Computed values

compound & space group & method & result \\
\hline
monoclinic gadolinium bismuth oxide (Gd₃BiO₃) & C2/m & r2SCAN meta-GGA & incompressibility 98 GPa \\
monoclinic Er₂Si₄CN₆ & P2₁/c & r2SCAN meta-GGA & cell volume per atom 11.5 A^3/atom \\